DFT results

crystal	symmetry	functional	volume of the conventional unit cell [Å³]	number of atoms in the cell
Au2CdI4	I-42m	r2SCAN+rVV10	493.8	14